Crystal; Space group; Functional; Direct absorption onset at α = 1 μm⁻¹ [eV]; Theoretical optical absorption onset relative to Eg [eV]; Direct absorption onset at α = 10 μm⁻¹ [eV]; Coefficient of direct absorption for 589 nm light [per μm]; Ideal solar conversion efficiency of a 0.5 micron thick PV cell without phonon-assisted absorption [%]
KNa2CrH6; P2_1/c, monoclinic; r2SCAN shifted to the HSE06 gap; 4.60; 0.50; 5.13; 0.00; 0.0